DFT results

Compound; Symmetry; Case; Theory; Remark; Result
CrRh; No. 51; -; r2SCAN meta-GGA; -; frequency of the lowest Γ-point optical mode (negative values denote imaginary frequencies) -123.0 1/cm
melt-quenched amorphous GeSbSeS (atomic ratio Ge:Sb:Se:S = 27:13:31.8:28.2); -; -; a learned potential; -; "dens. 3.997 g cm⁻³; number density of atoms 34.585 atoms/nm³; mean coordination number 2.704"
CoRuRh2Ir4; No. 10; -; r2SCAN meta-GGA; -; "mean net atomic charge of Co from Bader analysis 0.46 e; mean net atomic charge of Ru from Bader analysis 0.17 e; mean net atomic charge of Rh from Bader analysis 0.07 e; mean net atomic charge of Ir from Bader analysis -0.19 e"
Mo3N2; No. 166; -; r2SCAN meta-GGA; -; K0 340 GPa
ScAu2Al; No. 225; -; r2SCAN meta-GGA; -; K0 129 GPa
La5PtGa2; No. 55; -; r2SCAN meta-GGA; -; "gallium electric field gradient (Vzz) 2.65 ×10²¹ V/m²; ηQ(Ga) 0.45; Ga quadrupolar coupling magnitude 11.0 MHz; highest ν_NQR(Ga) 5.66 MHz"
Bi4CuTe7; No. 164; -; r2SCAN+rVV10; -; "imaginary dielectric function ε2 (interband only) at 0.5 eV 33; imaginary dielectric function ε2 (interband only) at 0.75 eV 15; imaginary dielectric function ε2 (interband only) at 1 eV 7.9; imaginary dielectric function ε2 (interband only) at 1.25 eV 9.9; imaginary dielectric function ε2 (interband only) at 1.5 eV 20; imaginary dielectric function ε2 (interband only) at 2 eV 45"
ZnPt(CN)4; No. 132; -; r2SCAN meta-GGA; -; effective mass of holes in the a–b plane 17 m₀
NbPtGa; No. 216; -; HSE06 + spin-orbit coupling; -; "600 K conductivity-to-relaxation-time ratio (undoped) 0.0010 ×10¹⁸ per Ω m s; 900 K conductivity-to-relaxation-time ratio (undoped) 0.040 ×10¹⁸ per Ω m s"
CsCl-type ScCo; -; (100)-oriented surface, a half layer of Co termination above Sc; r2SCAN meta-GGA; -; WF 3.94 eV
NdSe(100)/Mg2NF(001); -; -; r2SCAN+rVV10 with HSE06 band edges; "this method failed a lab check: a barrier's change between two metals on one substrate; 4f levels left out"; "Schottky barrier to the conduction band 0.61 eV; Schottky barrier to the valence band 3.06 eV"
YNiGaAl3; No. 63; -; r2SCAN meta-GGA; -; "elastic stiffness C11 187 GPa; elastic stiffness C12 38.4 GPa; elastic stiffness C13 72.4 GPa; elastic stiffness C22 203 GPa; elastic stiffness C23 64.8 GPa; elastic stiffness C33 147 GPa"